DFT results

When YPtAl4 [Cmcm] is calculated with r²SCAN, the shear elastic modulus is 58.4 GPa, the elastic modulus (E) is 147 GPa, the Poisson ratio is 0.26, the ρ is 5.92 g/cc, the bulk modulus under hydrostatic loading is 103 GPa and the universal anisotropy index A^U is 0.39. We ran GGA-PBEsol on BaNb6S8 [P-6] and found that its shear elastic modulus is 65 GPa and its elastic modulus (E) is 166 GPa. We ran r2SCAN+rVV10 on CdPb2As2 [R-3m] and found that its shear elastic modulus is 26 GPa and its elastic modulus (E) is 67 GPa. We ran r²SCAN on Y3InN2 [P63/mmc] and found that its shear elastic modulus is 70 GPa and its elastic modulus (E) is 173 GPa. When Sc3NiPd2 [P4/mmm] is calculated with r²SCAN, the shear elastic modulus is 43 GPa and the elastic modulus (E) is 114 GPa. When Cu2ZnSiSe2S2 [P1] is calculated with r²SCAN, the shear elastic modulus is 35 GPa and the elastic modulus (E) is 91 GPa. We ran r²SCAN on NaLi2BO3 [P21/c] and found that its shear elastic modulus is 38.5 GPa, its elastic modulus (E) is 97.6 GPa, its Poisson ratio is 0.27, its ρ is 2.36 g/cc, its bulk modulus under hydrostatic loading is 68.3 GPa and its universal anisotropy index A^U is 0.48. Measurements on it find a density of 2.28 g/cm³ (single crystal, directly measured density). We ran r²SCAN on Ta2GaSb3 [P-4m2] and found that its shear elastic modulus is 83 GPa and its elastic modulus (E) is 205 GPa. We ran r²SCAN on Hf8C5N3 [R-3m] and found that its shear elastic modulus is 204 GPa, its elastic modulus (E) is 485 GPa, its Poisson ratio is 0.19, its ρ is 13.1 g/cc, its bulk modulus under hydrostatic loading is 260 GPa and its universal anisotropy index A^U is 0.01. When La2Pt4InSi3 [P-4m2] is calculated with r²SCAN, the shear elastic modulus is 42.7 GPa, the elastic modulus (E) is 116 GPa, the Poisson ratio is 0.36, the ρ is 10.8 g/cc, the bulk modulus under hydrostatic loading is 141 GPa and the universal anisotropy index A^U is 0.62. When Zr2W2O7 [Fd-3m] is calculated with r2SCAN+U, the shear elastic modulus is 94 GPa and the elastic modulus (E) is 248 GPa. We ran r²SCAN on NdRe2 Laves phase and found that its shear elastic modulus is 21.9 GPa, its elastic modulus (E) is 63.3 GPa, its Poisson ratio is 0.45, its ρ is 14.7 g/cc, its bulk modulus under hydrostatic loading is 195 GPa and its universal anisotropy index A^U is 1.6. When LaTaSn [P4/nmm] is calculated with r²SCAN, the shear elastic modulus is 38.4 GPa, the elastic modulus (E) is 99.2 GPa, the Poisson ratio is 0.29, the ρ is 9.16 g/cc, the bulk modulus under hydrostatic loading is 79.2 GPa and the universal anisotropy index A^U is 2.2. When ZrFe4Al [F-43m] is calculated with r²SCAN, the shear elastic modulus is 75 GPa. We ran r2SCAN+U on FeNbF6 [P-1] and found that its shear elastic modulus is 16.8 GPa, its elastic modulus (E) is 37.1 GPa, its Poisson ratio is 0.10, its ρ is 3.82 g/cc, its bulk modulus under hydrostatic loading is 10.7 GPa and its universal anisotropy index A^U is 5.8. We ran r²SCAN on NaBaPdH3 [P63/mmc] and found that its shear elastic modulus is 13.5 GPa, its elastic modulus (E) is 36.3 GPa, its Poisson ratio is 0.34, its ρ is 4.64 g/cc, its bulk modulus under hydrostatic loading is 38.3 GPa and its universal anisotropy index A^U is 5.9.